Simulation summary

Crystal; Symmetry; Theory; Remark; Net moment [μB/formula unit]
Zn3MnO4; P3m1, #156; r²SCAN+U+rVV10; -; 0.00
double perovskite Ba2MnMoO6; -; r²SCAN+rVV10; other calculations of this phase find no net moment; 5.00
KNiAlF6; Imma, #74; r²SCAN+U; -; 0.00
CoCrAs2; Pmn2_1, #31; HISS; -; 3.52
Li2CdGeS4; Pmn21; HSEsol; -; 0.00
Rb2CuFe(CN)6; I4/mmm, #139; r2SCAN meta-GGA; -; 1.00
Sc5Fe2Bi; P4/mmm, #123; r2SCAN meta-GGA; the magnetic order is undecided; 1.7
CaCu3SiGe3O12; R-3, #148; PBEsol+SOC; another spin order may be lower; 2.99
RuCrO4; Cmmm, #65; r²SCAN+rVV10; doubtful; 0.15
PbTi2SnO6; R-3, #148; r²SCAN+rVV10; -; 0.00
HfW2O8; P2/c; HSE06 hybrid DFT; -; 0.00
Ba2Zn3Ga5; P-4m2; r²SCAN+rVV10; -; 0.00